DFT results

PBEsol predicts that SrRuCdH6 (R3m, rhombohedral) (remark: without LO-TO splitting) has an ω_max(Γ) of 1854 cm-1.

r2SCAN predicts that Y2NiRh4B4 (Fmmm) has an electron occupation of the 2p subshell per boron atom of 2.5 and an occupied B 2p band center relative to the Fermi level of -4.31 eV.

r2SCAN predicts that YAgAl2 (Cmcm, orthorhombic) has an unscreened Drude plasma frequency ħω_p of 3.71 eV, a minimum unscreened plasma energy over polarizations of 3.45 eV, an energy of the lowest plasmon mode of 13.94 eV, a total solar absorptance of an opaque surface of 44 %, a light transmittance τ_v of a 10 nm layer of 19 % and a width of the photon-energy range with hyperbolic dispersion of 0.00 eV.

r2SCAN+rVV10 with HSE06 band edges predicts that a Te antisite on the Cd site (TeCd) in ordered Hg0.25Cd0.75Te (P-43m, cubic) (in the growth environment that most promotes this defect) (remark: further charges may be stable) has a charge-state +3 formation energy (E_F at the VB maximum) of 1.55 eV, a charge-state +2 formation energy (E_F at the VB maximum) of 0.93 eV, a charge-state +1 formation energy (E_F at the VB maximum) of 1.11 eV, a charge-state 0 formation energy (E_F at the VB maximum) of 1.49 eV, a charge-state -1 formation energy (E_F at the VB maximum) of 2.61 eV and a charge-state -2 formation energy (E_F at the VB maximum) of 3.69 eV.

r2SCAN+rVV10 predicts that La0.47Al0.28Hf0.25O0.746N0.586 glass (remark: a learned potential made the glass) has a mean Z*_Al of 2.59 e, a mean Z*_Hf of 4.28 e, a mean Z*_La of 4.09 e, a mean Z*_N of -3.04 e and a mean Z*_O of -2.58 e.

r2SCAN predicts that PtCu2Au (Pmmm, orthorhombic) has a ħω_p of 6.46 eV, an rms Fermi velocity ⟨v_F²⟩^(1/2) of 8.85 ×10⁵ m/s, a resistivity–mean free path product (ρλ) of 10.8 ×10⁻¹⁶ Ω m², a lowest plasma frequency ω_p of 6.24 eV, a ħω_p (max) of 6.74 eV and a resistivity × MFP along the best axis of 10.2 ×10⁻¹⁶ Ω m².

r2SCAN predicts that ZrPdSn (F-43m, cubic) has an energy above the hull (EAH) of 0.0 meV atom⁻¹, an atomization energy per atom of 5.21 eV/atom, a mass density of 8.18 g/cm^3 and a heat of formation with spin-orbit effects included of -0.863 eV/atom. In the lab, ZrPdSn (F-43m) shows a density of 8.32 g/cm³ (AgAsMg type, powder, X-ray density).

r2SCAN+rVV10 with HSE06 band edges gives Mg on Si's site in Cu2MgSiTe4 (I-42m) a (0/-) acceptor level above the valence band of 0.12 eV, a (0/-) acceptor level below the conduction band of 1.44 eV, a (-/2-) double acceptor level above the valence band of 0.44 eV and a (-/2-) double acceptor level below the conduction band of 1.13 eV.

r2SCAN predicts that Fe5Co6Rh (Cmmm, orthorhombic) has a rhodium site moment of 0.89 μ_B.

r2SCAN+rVV10 predicts that monolayer MoTe2 on Ir(100) has a work of separation without relaxation of 1.778 J m⁻², a monolayer–substrate separation of 2.439 Å, a WF of the contact of 5.752 eV and a sheet-induced vacuum level shift of -1.378 eV.

r2SCAN0 gives CdI2-type SiS2 (+1% [11-20] uniaxial strain) a calculated smallest direct gap of 3.842 eV.

r2SCAN+rVV10 gives rhombohedral NiS (11-20)/tetragonal ZnCN2 (110) a shortest nearest-neighbor distance across the interface of 2.00 Å and an interfacial dipole shift of -0.14 eV.

r2SCAN gives Ag2AuSn4 (C2/m, monoclinic) an elastic stiffness constant C46 of 4.7 GPa.

r2SCAN+rVV10 and r2SCAN predicts that S4I2O15 (P1, triclinic) has a max. longitudinal piezo coefficient e of 0.30 C m⁻², a maximum longitudinal piezoelectric coefficient d_33* of 7.3 pC/N, a largest shear piezoelectric strain coefficient of 11.0 pC/N, a hydrostatic piezoelectric strain coefficient (magnitude) of 2.3 pC/N, a maximum longitudinal piezoelectric voltage coefficient g_33* of 104 mV m/N and a highest electromechanical coupling constant K² (thickness mode) of 1.8 %.

HSE06 predicts that vanadium replacing Mg in La3MgAlS7 (P63, hexagonal) has a (2+/+) double donor level above the valence band of 0.15 eV, a (2+/+) double donor level below the conduction band of 3.22 eV, a (+/0) donor level above the valence band of 1.27 eV and a (+/0) donor level below the conduction band of 2.10 eV.

r2SCAN predicts that MgAu2ZnAl (P3m1) has a ħω_p of 6.09 eV, an rms Fermi velocity ⟨v_F²⟩^(1/2) of 10.7 ×10⁵ m/s, a resistivity–mean free path product (ρλ) of 14.6 ×10⁻¹⁶ Ω m², a lowest plasma frequency ω_p of 5.76 eV, a ħω_p (max) of 6.25 eV and a resistivity × MFP along the best axis of 14.1 ×10⁻¹⁶ Ω m².

r2SCAN gives La2Mg2Ru (C2/c, monoclinic) an imaginary dielectric function ε_2 (interband only) at 3 eV of 12 and an imaginary dielectric function ε_2 (interband only) at 5 eV of 5.3.

r2SCAN+rVV10 with HSE06 band edges gives Fe on Cd's site in Cd5SeS4 (R3m) (site 3a at 0 0 0) a (+/0) donor level above the valence band of 0.91 eV and a (+/0) donor level below the conduction band of 0.81 eV.

r2SCAN gives Hf6FeCo5 (Immm) a magnitude of the spin contribution to the hafnium magnetic moment in the presence of SOC of 0.22 μ_B, a magnitude of the spin contribution to the iron magnetic moment in the presence of SOC of 1.33 μ_B, a magnitude of the spin contribution to the cobalt magnetic moment in the presence of SOC of 1.39 μ_B and a total spin magnetization with SOC of 5.01 μB per formula unit.

r2SCAN gives YZr3N4 (Pm-3m, cubic) a ħω_p of 7.27 eV, an rms Fermi velocity ⟨v_F²⟩^(1/2) of 9.61 ×10⁵ m/s and a resistivity–mean free path product (ρλ) of 9.04 ×10⁻¹⁶ Ω m².

r2SCAN predicts that Ba3InPu2O9 (P-3m1, trigonal) has a formation energy per atom of -3.0 eV/atom.

r2SCAN gives a (1 0 0)-oriented Zr6Ni7Al16 surface (Fm-3m, cubic) (spin-restricted) a surface formation energy of 2.0 J m⁻².

HSE06 gives ZnFeVO4 (C2/m, monoclinic) an ion-clamped dielectric constant of 4.89, an index of refraction of 2.21, a birefringence of 0.052, a reflectance R (hν < E_g) of 0.142 and an optical polarizability of 10.1 Å³ per formula unit.

r2SCAN with HSE06 band edges predicts that Hf on Tb's site in TbPO4 (I41/amd) has an E_ZPL (hole capture, initial charge 0) of 5.91 eV, a lattice reorganization energy λ (h⁺ capture, initial q = 0) of 0.89 eV, a mean energy of the phonons coupled to hole capture by a centre of charge 0 of 94 meV, a lower limit of the Huang-Rhys parameter for hole capture at q = 0 of 9.5 and a free-to-bound emission peak (radiative hole capture, initial q = 0) of 5.02 eV.